Simulation summary

| Compound | Space group | Theory | Calculated lowest direct band-gap energy E_dir [eV] |
|---|---|---|---|
| LiBeZrAu | F-43m | GW (G0W0@PBEsol) | 1.357 |